First-principles data

Mg-Mn-Pt compound MgMnPt2 (P4/mmm, no. 123) by DFT-r2SCAN => unit cell volume (Z = 1) 60.48 Å³
Mo-Nb-W compound Mo8NbW (P-1, no. 2) by BEEF-vdW => unit cell volume (10 atoms) 161.2 Å³
cesium fluoroborate (Pnma, no. 62) by DFT-r2SCAN => cell volume (Z = 4) 425.6 Å³
Sn2PbGeSe8 (P2/m, no. 10) by rVV10 => cell volume V (12 atoms) 309.5 Å³